{"formula": "AuIn₂(111)/1L-GaTe junction", "xc": "r²SCAN+rVV10", "ideal work of separation (unrelaxed) [J/m^2]": 0.345, "height of the monolayer above the substrate surface [Å]": 3.031, "WF of the contact [eV]": 4.223, "VL shift on addition of the two-dimensional layer [eV]": -0.132}
{"formula": "monolayer GeS on PtTe2", "xc": "r²SCAN+rVV10", "ideal work of separation (unrelaxed) [J/m^2]": 0.333, "height of the monolayer above the substrate surface [Å]": 3.205, "WF of the contact [eV]": 4.388, "VL shift on addition of the two-dimensional layer [eV]": -0.021}
{"formula": "Ti₃C₂Cl₂/1L-Sb₂Te₃ junction", "xc": "r²SCAN+rVV10", "ideal work of separation (unrelaxed) [J/m^2]": 0.232, "height of the monolayer above the substrate surface [Å]": 3.542, "WF of the contact [eV]": 4.527, "VL shift on addition of the two-dimensional layer [eV]": 0.050}
{"formula": "ZrSiTe/1L-GaSe junction", "xc": "r²SCAN+rVV10", "ideal work of separation (unrelaxed) [J/m^2]": 0.237, "height of the monolayer above the substrate surface [Å]": 3.64, "WF of the contact [eV]": 4.90, "VL shift on addition of the two-dimensional layer [eV]": -0.0358}
{"formula": "Os(0001)/1L-SnS₂ junction", "xc": "r²SCAN+rVV10", "remark": "the sheet didn't stay whole", "ideal work of separation (unrelaxed) [J/m^2]": 7.068, "height of the monolayer above the substrate surface [Å]": 1.716, "WF of the contact [eV]": 5.406, "VL shift on addition of the two-dimensional layer [eV]": 0.294}
{"formula": "W(111)/1L-SnS junction", "xc": "r²SCAN+rVV10", "remark": "the sheet didn't stay whole", "ideal work of separation (unrelaxed) [J/m^2]": 3.979, "height of the monolayer above the substrate surface [Å]": 1.525, "WF of the contact [eV]": 4.224, "VL shift on addition of the two-dimensional layer [eV]": -0.064}
{"formula": "Ga(010)/1L-ZrS₂ junction", "xc": "r²SCAN+rVV10", "ideal work of separation (unrelaxed) [J/m^2]": 0.813, "height of the monolayer above the substrate surface [Å]": 2.34, "WF of the contact [eV]": 4.842, "VL shift on addition of the two-dimensional layer [eV]": 0.403}
{"formula": "Nb₂CS₂/1L-WSSe (S side down) junction", "xc": "r²SCAN+rVV10", "ideal work of separation (unrelaxed) [J/m^2]": 0.360, "height of the monolayer above the substrate surface [Å]": 3.136, "WF of the contact [eV]": 5.783, "VL shift on addition of the two-dimensional layer [eV]": -0.966}